Computed values

According to r2SCAN with HSE06 band edges, the Ca vacancy in double perovskite NaCa₂IO₆ has an emission bandwidth at room temperature for electron capture by a center of charge -1 of 0.78 eV.

At the PBEsol0 level, SiS₂ (space group P6₃22) shows a calculated minimum direct band gap of 3.651 eV.

At the r2SCAN+U level, CuNiCrO₄ (space group Imma) shows a nearest-neighbour Cu–O distance of 1.93 Å, a nearest-neighbour Cr–O distance of 1.94 Å and a nearest-neighbour Ni–O distance of 1.98 Å.

At the r2SCAN+rVV10 level, a (103)-oriented surface of Sn₂Te₃ (space group Pnma) (remark: perhaps lowered by a distortion) shows an E_surf of 0.5 J/m^2.

According to r2SCAN meta-GGA, Mg6RhZn (space group I4/mmm) has a K_0 of 56 GPa.

According to r2SCAN meta-GGA, Pr2WC2 (space group P42/mnm) has a K_0 of 133 GPa.

According to r2SCAN+rVV10 shifted to the HSE06 gap, Na₂ThAs₂ (space group P-3m1) has a refractive index at 589 nm (E ⊥ c) of 4.53 and a refractive index along the c axis at 589 nm of 3.58.

According to HSE06 hybrid DFT, ilmenite-type ZnGeO₃ has a κ_ph(300 K) along a from HSE06 Boltzmann transport calculations of 10.04 W/m·K, a lattice thermal conductivity along the b axis at room temperature from the Boltzmann transport equation with HSE06 of 10.04 W/m·K, a HSE06 lattice thermal conductivity κ_lat in the c direction at room temperature from the phonon Boltzmann equation of 6.23 W/m·K, a κ-weighted median phonon MFP (HSE06, BTE, 300 K) of 36.1 nm, an average isotopically pure lattice thermal conductivity at room temperature (BTE, HSE06) of 8.91 W/m·K and a HSE06-BTE ratio of four-phonon to total scattering for heat-conducting modes at room temperature of 11.5 %.

At the r2SCAN+rVV10 with HSE06 band edges level, Se on Te's site in BaLaAuTeSe2 (space group Cmcm) (in the growth that favours it most) shows a formation energy in the 0 charge state with the Fermi level at the valence band maximum of -0.04 eV.

At the r2SCAN+rVV10 level, amorphous Se-Sb-Ge (25 at.% Sb and 19 at.% Ge, balance Se) (remark: a learned potential made the glass) shows a density of 4.92 g/cm³.

At the HSE06 + spin-orbit coupling level, n-type carriers in beta-Pt₂Si shows a Seebeck coefficient (1e+18 cm⁻³ doping, 300 K) of 8 μV/K, a Seebeck coefficient (1e+19 cm⁻³ doping, 300 K) of 8 μV/K, a Seebeck coefficient (1e+20 cm⁻³ doping, 300 K) of 8 μV/K and a Seebeck coefficient (1e+21 cm⁻³ doping, 300 K) of 9 μV/K.

At the r2SCAN meta-GGA level, Al₂CS (space group I-42d) shows a position of the strongest Raman peak of 391 1/cm, an area fraction of the most intense Raman line in per cent of 43, a scattering efficiency of the strongest Raman-active phonon of 88 ×10⁻⁹ per cm per sr, a Raman scattering efficiency dS/dΩ summed over all modes of 200 ×10⁻⁹ per cm per sr and an average electronic dielectric constant of 6.02.

According to r2SCAN meta-GGA, TiFe₄Rh (space group F-43m) has a volume-specific absorption cross-section σ_abs/V of a small sphere in H₂O (400–700 nm) of 13 μm²/μm³ and a volume-specific absorption cross-section σ_abs/V of a small sphere in H₂O (700–1350 nm) of 3.4 μm²/μm³.

At the r2SCAN meta-GGA level, Ga₃Al₂N₄P (space group Cm) (under biaxial strain of -2% in the (010) plane) shows a lowest q = 0 optical phonon frequency ν_opt (minus sign if imaginary) of 109.6 1/cm.

At the r2SCAN meta-GGA level, Sr₃Co₄Ga₄ (space group I-43m) shows a d ln μ/d ln V of the magnetic moment μ of 1.39 and a bulk modulus of 63.9 GPa.

At the r2SCAN meta-GGA level, LuPt₂Si (space group Pnma) shows a density of states at the Fermi level with spin-orbit coupling of 0.33 per eV per atom and a cohesive energy with SOC of 6.00 eV atom⁻¹.

At the r2SCAN meta-GGA level, TaSi (space group P2₁3) shows a CIE 1976 lightness of 76, an a* (CIELAB colour) of -1, a yellowness (b*) of 3 and a CIELAB chroma of 4.

At the HSE06+D3 level, C10H12Sb2O4 (space group P-1) shows a calculated band gap E_g of 4.4 eV.

At the r2SCAN+D4 level, α-AgGaO₂ shows a heat of formation of -1.5 eV atom⁻¹.

At the r2SCAN+rVV10 level, Y₄CBiSb (space group Cmcm) shows a principal EFG component V_zz at the Sb site of -7.91 ×10²¹ V/m², an EFG asymmetry parameter η at the Sb site of 0.03, an unsigned quadrupole coupling constant (QCC) of Sb of 104 MHz and a highest ν_NQR(Sb) of 31.2 MHz.

At the r2SCAN+rVV10 level, K3PaU3S8 (space group R-3m) shows a Pa magnetic moment of 0.99 Bohr magnetons and a U magnetic moment of 2.51 Bohr magnetons.

According to r2SCAN meta-GGA, KMgNiIO6 (space group P312) has a volume of 15 Å^3/atom.

According to r2SCAN meta-GGA, Mg₃Ti₂VN₆ (space group C2/m) has a heat of formation of -1.4 eV atom⁻¹.

According to r2SCAN meta-GGA, Ti₂Pd₉Ge (space group P4/mmm) has a principal EFG component V_zz at the Ti site of 0.28 ×10²¹ V/m², an EFG asymmetry parameter η at the Ti site of 0.00, an unsigned quadrupole coupling constant (QCC) of Ti of 1.65 MHz and a highest ν_NQR(Ti) of 0.354 MHz.